| compound | space group | method | result |
|---|---|---|---|
| rhombohedral ZnRhF6 (zinc rhodium fluoride) | R-3 | r2SCAN shifted to the HSE06 gap | refractive index at long wavelengths 1.80; electronic permittivity 3.25; refractive index at 589 nm 2.00; birefringence at long wavelengths 0.068; birefringence at 589 nm 0.228; onset of direct absorption at 1 per μm 2.24 eV |
| Ag2GeS3 | P21/c | r2SCAN shifted to the HSE06 gap | refractive index at long wavelengths 2.49; electronic permittivity 6.19; refractive index at 589 nm 2.70; birefringence at long wavelengths 0.063; birefringence at 589 nm 0.096; onset of direct absorption at 1 per μm 2.29 eV |
| C40H24CuN6O6 | P-1 | r2SCAN+rVV10 shifted to the HSE06 gap | refractive index at long wavelengths 1.89; electronic permittivity 3.59; refractive index at 589 nm 1.99; birefringence at long wavelengths 0.672; birefringence at 589 nm 0.821; onset of direct absorption at 1 per μm 3.08 eV |
| CsRbCdPb | P21/m | r2SCAN shifted to the HSE06 gap | refractive index at long wavelengths 3.38; electronic permittivity 11.4; refractive index at 589 nm 3.63; birefringence at long wavelengths 0.742; birefringence at 589 nm 1.417; onset of direct absorption at 1 per μm 0.79 eV |
| monoclinic NiSb2Se4 | C2/m | r2SCAN+rVV10 shifted to the HSE06 gap | refractive index at long wavelengths 3.80; electronic permittivity 14.4; refractive index at 589 nm 4.53; birefringence at long wavelengths 0.554; birefringence at 589 nm 0.807; onset of direct absorption at 1 per μm 1.44 eV |
| monoclinic Sr2GeCl6 | P2_1/c | r2SCAN+rVV10 shifted to the HSE06 gap | refractive index at long wavelengths 1.91; electronic permittivity 3.66; refractive index at 589 nm 1.96; birefringence at long wavelengths 0.029; birefringence at 589 nm 0.032; Abbe number 25 |
| monoclinic Li2Ag2ZnF6 (lithium silver zinc fluoride) | C2/m | r2SCAN shifted to the HSE06 gap | refractive index at long wavelengths 1.60; electronic permittivity 2.56; refractive index at 589 nm 1.62; birefringence at long wavelengths 0.005; birefringence at 589 nm 0.005; Abbe number 47 |
| NaCu6InO8 | Pm-3 | r2SCAN shifted to the HSE06 gap | refractive index at long wavelengths 2.58; electronic permittivity 6.63; refractive index at 589 nm 2.85; onset of direct absorption at 1 per μm 2.85 eV; calculated onset above band gap 0.35 eV; onset of direct absorption at 10 per μm 2.94 eV |
| orthorhombic CaFe3O5 (calcium iron oxide) | Cmcm | r2SCAN+U shifted to the HSE06 gap | refractive index at long wavelengths 2.31; electronic permittivity 5.32; refractive index at 589 nm 2.55; birefringence at long wavelengths 0.070; birefringence at 589 nm 0.336; onset of direct absorption at 1 per μm 1.93 eV |
| tetragonal Ba2NF | I4_1/amd | r2SCAN shifted to the HSE06 gap | refractive index at long wavelengths 2.34; electronic permittivity 5.46; refractive index at 589 nm 2.42; birefringence at long wavelengths 0.115; birefringence at 589 nm 0.323; onset of direct absorption at 1 per μm 1.22 eV |
| trigonal KInGa2Br8 (potassium indium gallium bromide) | P-3 | r2SCAN+rVV10 shifted to the HSE06 gap | refractive index at long wavelengths 1.86; electronic permittivity 3.48; refractive index at 589 nm 1.93; birefringence at long wavelengths 0.042; birefringence at 589 nm 0.053; Abbe number 19 |
| cubic Cs2TlCrI6 (cesium thallium chromium iodide) | Fm-3m | r2SCAN+U+rVV10 shifted to the HSE06 gap | refractive index at long wavelengths 2.36; electronic permittivity 5.59; refractive index at 589 nm 2.70; onset of direct absorption at 1 per μm 1.90 eV; calculated onset above band gap 0.02 eV; onset of direct absorption at 10 per μm 1.96 eV |
| monoclinic Ge3AsP2 | C2/m | r2SCAN+rVV10 shifted to the HSE06 gap | refractive index at long wavelengths 3.42; electronic permittivity 11.7; refractive index at 589 nm 3.95; birefringence at long wavelengths 0.031; birefringence at 589 nm 0.190; onset of direct absorption at 1 per μm 1.56 eV |
| monoclinic SVPO | C2/m | r2SCAN shifted to the HSE06 gap | refractive index at long wavelengths 2.11; electronic permittivity 4.46; refractive index at 589 nm 2.20; birefringence at long wavelengths 0.196; birefringence at 589 nm 0.236; Abbe number 15 |
| orthorhombic NaCa2Br5 (sodium calcium bromide) | Cmcm | r2SCAN+rVV10 shifted to the HSE06 gap | refractive index at long wavelengths 1.69; electronic permittivity 2.85; refractive index at 589 nm 1.72; birefringence at long wavelengths 0.018; birefringence at 589 nm 0.020; Abbe number 34 |
| monoclinic C8H2Cl5N | P2_1/m | r2SCAN+rVV10 shifted to the HSE06 gap | refractive index at long wavelengths 1.86; electronic permittivity 3.46; refractive index at 589 nm 1.92; birefringence at long wavelengths 0.355; birefringence at 589 nm 0.421; Abbe number 18 |
| trigonal KZnCrF6 (potassium zinc chromium fluoride) | P-31c | r2SCAN+U shifted to the HSE06 gap | refractive index at long wavelengths 1.44; electronic permittivity 2.06; refractive index at 589 nm 1.44; birefringence at long wavelengths 0.021; birefringence at 589 nm 0.022; Abbe number 76 |
| monoclinic RbCr3S5 (rubidium chromium sulfide) | C2/m | r2SCAN shifted to the HSE06 gap | refractive index at long wavelengths 2.71; electronic permittivity 7.36; refractive index at 589 nm 3.05; birefringence at long wavelengths 0.158; birefringence at 589 nm 0.234; onset of direct absorption at 1 per μm 2.56 eV |
| monoclinic Rb4Fe3F12 (rubidium iron fluoride) | C2/m | r2SCAN+U shifted to the HSE06 gap | refractive index at long wavelengths 1.54; electronic permittivity 2.39; refractive index at 589 nm 1.56; birefringence at long wavelengths 0.014; birefringence at 589 nm 0.016; onset of direct absorption at 1 per μm 4.61 eV |
| monoclinic Mg2SbH | P2_1/m | r2SCAN shifted to the HSE06 gap | refractive index at long wavelengths 2.73; electronic permittivity 7.47; refractive index at 589 nm 3.12; birefringence at long wavelengths 0.352; birefringence at 589 nm 0.527; onset of direct absorption at 1 per μm 2.63 eV |
| cubic Ba2HfSnO6 (barium hafnium tin oxide) | Fm-3m | r2SCAN shifted to the HSE06 gap | refractive index at long wavelengths 1.99; electronic permittivity 3.94; refractive index at 589 nm 2.02; Abbe number 45; onset of direct absorption at 1 per μm 6.21 eV; calculated onset above band gap 0.38 eV |
| monoclinic CsAuH4 (cesium gold hydride) | C2/c | r2SCAN shifted to the HSE06 gap | refractive index at long wavelengths 1.72; electronic permittivity 2.97; refractive index at 589 nm 1.77; birefringence at long wavelengths 0.107; birefringence at 589 nm 0.118; Abbe number 25 |
| monoclinic Na3CeCl7 (sodium cerium chloride) | Cm | r2SCAN+rVV10 shifted to the HSE06 gap | refractive index at long wavelengths 1.84; electronic permittivity 3.37; refractive index at 589 nm 2.01; birefringence at long wavelengths 0.061; birefringence at 589 nm 0.165; onset of direct absorption at 1 per μm 2.29 eV |
| BiV3O9 | C2221 | r2SCAN shifted to the HSE06 gap | refractive index at long wavelengths 2.13; electronic permittivity 4.52; refractive index at 589 nm 2.21; birefringence at long wavelengths 0.082; birefringence at 589 nm 0.088; Abbe number 18 |
| rhombohedral Li2NbBr6 (lithium niobium bromide) | R-3 | r2SCAN+rVV10 shifted to the HSE06 gap | refractive index at long wavelengths 2.14; electronic permittivity 4.57; refractive index at 589 nm 2.01; birefringence at long wavelengths 0.081; birefringence at 589 nm 0.210; onset of direct absorption at 1 per μm 1.42 eV |
| rhombohedral SrBi2TiO6 (strontium bismuth titanium oxide) | R3 | r2SCAN shifted to the HSE06 gap+SOC | refractive index at long wavelengths 2.37; electronic permittivity 5.60; refractive index at 589 nm 2.50; birefringence at long wavelengths 0.142; birefringence at 589 nm 0.185; Abbe number 12 |
| hexagonal NaBC | P-6m2 | r2SCAN shifted to the HSE06 gap | refractive index at long wavelengths 2.68; electronic permittivity 7.16; refractive index at 589 nm 3.45; birefringence at long wavelengths 0.896; birefringence at 589 nm 1.868; onset of direct absorption at 1 per μm 1.91 eV |
| cubic Cs2RbCuF6 (cesium rubidium copper fluoride) | Fm-3m | r2SCAN shifted to the HSE06 gap | refractive index at long wavelengths 1.56; electronic permittivity 2.42; refractive index at 589 nm 1.58; Abbe number 35; onset of direct absorption at 1 per μm 4.33 eV; calculated onset above band gap 0.00 eV |
| monoclinic Cs2PbPuSe4 (cesium lead plutonium selenide) | P2/m | r2SCAN+rVV10 shifted to the HSE06 gap | refractive index at long wavelengths 2.69; electronic permittivity 7.25; refractive index at 589 nm 2.60; birefringence at long wavelengths 0.456; birefringence at 589 nm 0.086; onset of direct absorption at 1 per μm 1.06 eV |
| SrSnF4 | P4/nmm | r2SCAN+rVV10 shifted to the HSE06 gap | refractive index at long wavelengths 1.76; electronic permittivity 3.11; refractive index at 589 nm 1.81; birefringence at long wavelengths 0.088; birefringence at 589 nm 0.113; Abbe number 21 |
| MnFeS2 | P-4m2 | r2SCAN+rVV10 shifted to the HSE06 gap | refractive index at long wavelengths 2.53; electronic permittivity 6.41; refractive index at 589 nm 2.73; birefringence at long wavelengths 0.485; birefringence at 589 nm 0.625; onset of direct absorption at 1 per μm 2.77 eV |
| rhombohedral Na4TmSc3Se8 (sodium thulium scandium selenide) | R-3m | r2SCAN shifted to the HSE06 gap | refractive index at long wavelengths 2.45; electronic permittivity 6.01; refractive index at 589 nm 2.66; birefringence at long wavelengths 0.183; birefringence at 589 nm 0.281; onset of direct absorption at 1 per μm 3.02 eV |